First-principles data

isotropic Eliashberg theory in r²SCAN predicts that ScZrTc4 [P63mc] (spin-orbit: if heavy) has a superconducting temperature by isotropic Eliashberg theory in r2SCAN, with any correction for spin-orbit coupling of 14.0 K.